First-principles data

According to r²SCAN, olivine magnesium orthogermanate has an axial thermal expansivity (1/a)(da/dT) at room temperature of 12.8 ×10⁻⁶ K⁻¹, a b-axis CTE at room temperature of 9.8 ×10⁻⁶ K⁻¹ and a linear thermal expansion coefficient along the c axis at room temperature of 6.6 ×10⁻⁶ K⁻¹.
According to r²SCAN, AlIn3N4 in Cm, no. 8 has an axial thermal expansivity (1/a)(da/dT) at room temperature of 3.6 ×10⁻⁶ K⁻¹, a b-axis CTE at room temperature of 4.4 ×10⁻⁶ K⁻¹ and a linear thermal expansion coefficient along the c axis at room temperature of 4.2 ×10⁻⁶ K⁻¹.
At the r²SCAN level, Y2SiO7C in P-1, no. 2 shows an axial thermal expansivity (1/a)(da/dT) at room temperature of 7.4 ×10⁻⁶ K⁻¹, a b-axis CTE at room temperature of 4.6 ×10⁻⁶ K⁻¹ and a linear thermal expansion coefficient along the c axis at room temperature of 9.3 ×10⁻⁶ K⁻¹.
According to r²SCAN, Ba3Si4 in P4_2/mnm, no. 136 has an axial thermal expansivity (1/a)(da/dT) at room temperature of 18.2 ×10⁻⁶ K⁻¹, a b-axis CTE at room temperature of 18.2 ×10⁻⁶ K⁻¹ and a linear thermal expansion coefficient along the c axis at room temperature of 2.5 ×10⁻⁶ K⁻¹.
According to r²SCAN, LaPt2B in P6222 has an axial thermal expansivity (1/a)(da/dT) at room temperature of 10.2 ×10⁻⁶ K⁻¹, a b-axis CTE at room temperature of 10.2 ×10⁻⁶ K⁻¹ and a linear thermal expansion coefficient along the c axis at room temperature of 8.0 ×10⁻⁶ K⁻¹.
According to r²SCAN, chalcopyrite MgSiAs2 in I-42d has an axial thermal expansivity (1/a)(da/dT) at room temperature of 8.9 ×10⁻⁶ K⁻¹, a b-axis CTE at room temperature of 8.9 ×10⁻⁶ K⁻¹ and a linear thermal expansion coefficient along the c axis at room temperature of -2.8 ×10⁻⁶ K⁻¹.
At the r²SCAN level, Nb3S4 in P63/m shows an axial thermal expansivity (1/a)(da/dT) at room temperature of 8.4 ×10⁻⁶ K⁻¹, a b-axis CTE at room temperature of 8.4 ×10⁻⁶ K⁻¹ and a linear thermal expansion coefficient along the c axis at room temperature of 7.7 ×10⁻⁶ K⁻¹.
At the r²SCAN level, orthorhombic barium indium oxide shows an axial thermal expansivity (1/a)(da/dT) at room temperature of 16.5 ×10⁻⁶ K⁻¹, a b-axis CTE at room temperature of 2.8 ×10⁻⁶ K⁻¹ and a linear thermal expansion coefficient along the c axis at room temperature of 10.1 ×10⁻⁶ K⁻¹.